According to derived from HSE06, and from the study of doping limits (r²SCAN, against HSE06's band edges), trigonal GaGeO3 (P-31m) has an energy span from the hole-doping limit to the electron-doping limit of 0.93 eV.